compound, space group, theory, "minimum direct CB1–CB2 splitting near the CBM (HSE06, up to 5 eV) [eV]"
Zn2SiO4-III, Pnma, DFT-HSE06, 1.68